rock-salt strontium monoselenide in Fm-3m ((001)-plane biaxial strain: -2.4%) was studied in PBEsol on HSE06 bands+SOC, where its spherically averaged electron mobility μ$_{n}$ (300 K) equals 56.87 cm²/(V s), its electron mobility μ$_{n}$ (avg. in strained plane, T = 300 K) equals 56.63 cm²/(V s) and its mobility of electrons along the normal to the strained plane at room temperature equals 57.36 cm²/(V s).
tetragonal AlPSe$_{4}$ in I-4 was studied in PBEsol on HSE06 bands+SOC, where its spherically averaged electron mobility μ$_{n}$ (300 K) equals 57.58 cm²/(V s), its electron mobility in the ab plane at room temperature equals 51.96 cm²/(V s), its electron mobility along the c axis at room temperature equals 68.82 cm²/(V s), its orientation-averaged mobility of holes at room temperature equals 18.96 cm²/(V s), its in-plane (ab) hole mobility at room temperature equals 18.19 cm²/(V s) and its hole mobility parallel to c at room temperature equals 20.51 cm²/(V s).
half-Heusler NbIrGe in F-43m was studied in PBEsol on HSE06 bands+SOC, where its spherically averaged electron mobility μ$_{n}$ (300 K) equals 689.6 cm²/(V s), its μ$_{e}$ along the stress axis at room temperature equals 689.6 cm²/(V s), its mean electron mobility transverse to the applied stress at room temperature equals 689.6 cm²/(V s), its orientation-averaged mobility of holes at room temperature equals 119.4 cm²/(V s), its μ$_{h}$ along the stress axis at room temperature equals 119.4 cm²/(V s) and its mean hole mobility transverse to the applied stress at room temperature equals 119.4 cm²/(V s).